At the r2SCAN+rVV10 level, CsGeBiI₆ in P3̄1m (remark: doubtful: it includes the strain energy of another functional's geometry) shows a ΔE vs. P312 order of 51.50 meV atom⁻¹.